[r2SCAN+SOC] CaAu2(SO4)4 [C2/m], holes (remark: The holes are so heavy that they may hop rather than move in bands, which the calculation assumes): 900 K Seebeck coefficient when doped to 1e+18 carriers per cubic centimeter = 818 μV K⁻¹, 900 K Seebeck coefficient when doped to 1e+19 carriers per cubic centimeter = 620 μV K⁻¹, 900 K Seebeck coefficient when doped to 1e+20 carriers per cubic centimeter = 421 μV K⁻¹, 900 K Seebeck coefficient when doped to 1e+21 carriers per cubic centimeter = 220 μV K⁻¹
[HSE06+SOC] Ca4Nb2O9 [P2_1/c, monoclinic], holes (remark: The holes are so heavy that they may hop rather than move in bands, which the calculation assumes): 900 K Seebeck coefficient when doped to 1e+18 carriers per cubic centimeter = 855 μV K⁻¹, 900 K Seebeck coefficient when doped to 1e+19 carriers per cubic centimeter = 657 μV K⁻¹, 900 K Seebeck coefficient when doped to 1e+20 carriers per cubic centimeter = 459 μV K⁻¹, 900 K Seebeck coefficient when doped to 1e+21 carriers per cubic centimeter = 262 μV K⁻¹
[HSE06+SOC] RuAl2 [I4/mmm], electrons: 900 K Seebeck coefficient when doped to 1e+18 carriers per cubic centimeter = 176 μV K⁻¹, 900 K Seebeck coefficient when doped to 1e+19 carriers per cubic centimeter = 47 μV K⁻¹, 900 K Seebeck coefficient when doped to 1e+20 carriers per cubic centimeter = -360 μV K⁻¹, 900 K Seebeck coefficient when doped to 1e+21 carriers per cubic centimeter = -214 μV K⁻¹
[r2SCAN+SOC] Cd5Te4Se [P3m1, trigonal], holes (remark: The undoped crystal's own electrons and holes change the coefficient by 10 μV/K or more up to 10¹⁹ per cm³ at 900 K, and the second set's often at heavier doping and lower temperature too. Those values hang on the gap, and on giving electrons and holes the same relaxation time. r2SCAN usually makes a gap too narrow. HSE06 gives these bands a gap of 0.89 eV): 900 K Seebeck coefficient when doped to 1e+18 carriers per cubic centimeter = 112 μV K⁻¹, 900 K Seebeck coefficient when doped to 1e+19 carriers per cubic centimeter = 356 μV K⁻¹, 900 K Seebeck coefficient when doped to 1e+20 carriers per cubic centimeter = 206 μV K⁻¹, 900 K Seebeck coefficient when doped to 1e+21 carriers per cubic centimeter = 87 μV K⁻¹
[r2SCAN+SOC] Ti(PO4)F [C2/c, monoclinic], holes: 900 K Seebeck coefficient when doped to 1e+18 carriers per cubic centimeter = 855 μV K⁻¹, 900 K Seebeck coefficient when doped to 1e+19 carriers per cubic centimeter = 657 μV K⁻¹, 900 K Seebeck coefficient when doped to 1e+20 carriers per cubic centimeter = 458 μV K⁻¹, 900 K Seebeck coefficient when doped to 1e+21 carriers per cubic centimeter = 261 μV K⁻¹
[HSE06+SOC] CuCd2GaSe4 [I-42m, tetragonal], electron transport: 900 K Seebeck coefficient when doped to 1e+18 carriers per cubic centimeter = -366 μV K⁻¹, 900 K Seebeck coefficient when doped to 1e+19 carriers per cubic centimeter = -183 μV K⁻¹, 900 K Seebeck coefficient when doped to 1e+20 carriers per cubic centimeter = -63 μV K⁻¹
[r2SCAN+SOC] SrTiO3 [R-3c, rhombohedral], holes: 900 K Seebeck coefficient when doped to 1e+18 carriers per cubic centimeter = 853 μV K⁻¹, 900 K Seebeck coefficient when doped to 1e+19 carriers per cubic centimeter = 655 μV K⁻¹, 900 K Seebeck coefficient when doped to 1e+20 carriers per cubic centimeter = 456 μV K⁻¹, 900 K Seebeck coefficient when doped to 1e+21 carriers per cubic centimeter = 258 μV K⁻¹
[r2SCAN+SOC] Ca2Sc2Si2O [I4/mmm, tetragonal], electron transport (remark: The undoped crystal's own electrons and holes change the coefficient by 10 μV/K or more up to 10²⁰ per cm³ at 300 K, up to 10²¹ at 600 K and up to 10²¹ at 900 K, and the second set's often at heavier doping and lower temperature too. Those values hang on the overlap, and on giving electrons and holes the same relaxation time. r2SCAN can close a real gap): 900 K Seebeck coefficient when doped to 1e+18 carriers per cubic centimeter = -5 μV K⁻¹, 900 K Seebeck coefficient when doped to 1e+19 carriers per cubic centimeter = -6 μV K⁻¹, 900 K Seebeck coefficient when doped to 1e+20 carriers per cubic centimeter = -12 μV K⁻¹, 900 K Seebeck coefficient when doped to 1e+21 carriers per cubic centimeter = -34 μV K⁻¹